Computed values

WCo7 (space group P-6m2) | PBEsol | resistivity ρa at T = 300 K 29 μΩ-cm | resistivity parallel to c at 300 K 23 μΩ-cm